Calculated properties

ordered K$_{0.25}$Li$_{1.75}$O (P-43m, cubic) was studied in PBEsol, where its mean electronic dielectric constant ε$_{∞}$ equals 3.148, its n$_{avg}$ (long-wavelength limit, mean over directions) equals 1.774 and its optical anisotropy Δn (n$_{e}$ − n$_{o}$) equals 0.000.
Within r2SCAN+D4, Na$_{2}$HOCl (P2$_{1}$/m, monoclinic) is found to have a mean electronic dielectric constant ε$_{∞}$ of 2.353 and a n$_{avg}$ (long-wavelength limit, mean over directions) of 1.534.
Within PBEsol, Zn$_{2}$SbN$_{3}$ (Cmc2$_{1}$, orthorhombic) (on the lattice of Zn2PN3) (remark: doubtful) is found to have a mean electronic dielectric constant ε$_{∞}$ of 7.548 and a n$_{avg}$ (long-wavelength limit, mean over directions) of 2.747.
Within r2SCAN, CsTaOBr3Cl (P1) is found to have a mean electronic dielectric constant ε$_{∞}$ of 3.554 and a n$_{avg}$ (long-wavelength limit, mean over directions) of 1.885.
Within LDA, CsTiO$_{6}$Cl (P312, trigonal) is found to have a mean electronic dielectric constant ε$_{∞}$ of 4.029 and a n$_{avg}$ (long-wavelength limit, mean over directions) of 2.007.
CuAlBr4 (I-4) was studied in r2SCAN, where its mean electronic dielectric constant ε$_{∞}$ equals 3.306, its n$_{avg}$ (long-wavelength limit, mean over directions) equals 1.818 and its optical anisotropy Δn (n$_{e}$ − n$_{o}$) equals 0.044.
Within r2SCAN+D3(BJ), Cs$_{6}$OSe$_{2}$ (P-3m1, trigonal) (on the lattice of Cs6OPo2) is found to have a mean electronic dielectric constant ε$_{∞}$ of 3.760 and a n$_{avg}$ (long-wavelength limit, mean over directions) of 1.939.
Within PBEsol, FrAu$_{2}$CuSe$_{2}$ (C2/m, monoclinic) (+1% uniaxial strain along [010]) (remark: doubtful) is found to have a mean electronic dielectric constant ε$_{∞}$ of 6.419 and a n$_{avg}$ (long-wavelength limit, mean over directions) of 2.534.
Zn2Ge2P3As (C2) was studied in PBEsol (remark: doubtful), where its mean electronic dielectric constant ε$_{∞}$ equals 13.16 and its n$_{avg}$ (long-wavelength limit, mean over directions) equals 3.627.
Within r2SCAN, BiSbGeO5 (Cm) (+2.4% uniaxial strain along [001], other dimensions held) is found to have a mean electronic dielectric constant ε$_{∞}$ of 4.665 and a n$_{avg}$ (long-wavelength limit, mean over directions) of 2.160.
In$_{2}$Te$_{5}$ (I4/m, tetragonal) was studied in LDA (remark: doubtful), where its mean electronic dielectric constant ε$_{∞}$ equals 17.87 and its n$_{avg}$ (long-wavelength limit, mean over directions) equals 4.228.
MgGa$_{2}$TeSe$_{3}$ (P1, triclinic) was studied in r2SCAN, where its mean electronic dielectric constant ε$_{∞}$ equals 6.298 and its n$_{avg}$ (long-wavelength limit, mean over directions) equals 2.510.
ordered Rb$_{0.6}$Na$_{0.4}$I (Immm, orthorhombic) was studied in PBEsol, where its mean electronic dielectric constant ε$_{∞}$ equals 3.234 and its n$_{avg}$ (long-wavelength limit, mean over directions) equals 1.798.
Au$_{2}$Al$_{2}$Se$_{3}$Te (C2, monoclinic) was studied in r2SCAN, where its mean electronic dielectric constant ε$_{∞}$ equals 8.072 and its n$_{avg}$ (long-wavelength limit, mean over directions) equals 2.841.
Within PBEsol, ordered Mg$_{0.5}$Cd$_{0.5}$Te (Pm, monoclinic) (remark: doubtful) is found to have a mean electronic dielectric constant ε$_{∞}$ of 6.803 and a n$_{avg}$ (long-wavelength limit, mean over directions) of 2.608.
Within r2SCAN, La$_{2}$YC$_{3}$O$_{9}$F$_{3}$ (Amm2, orthorhombic) is found to have a mean electronic dielectric constant ε$_{∞}$ of 3.099 and a n$_{avg}$ (long-wavelength limit, mean over directions) of 1.760.